First-principles data

[DFT (r2SCAN)] CaGaIrO6 [P-31c]: average vibrational frequency of the calcium atoms = 190 cm-1, average vibrational frequency of the gallium atoms = 200 cm-1, average vibrational frequency of the iridium atoms = 193 cm-1, average vibrational frequency of the oxygen atoms = 432 cm-1
[r²SCAN+rVV10] C4H17N2O12P3Zn2 [Pc]: elastic modulus c46 = 1.1 GPa
[PET-OMAD-S (machine-learned potential)] Ti2V3C4 [C2/m], at 12 GPa: frequency of the lowest Γ-point optical mode (negative values denote imaginary frequencies) = 197.8 cm-1
[DFT (r2SCAN)] IrRhNi2Al4 (11-20) [R-3m], film thickness 8.3 Å: workfunction = 4.94 eV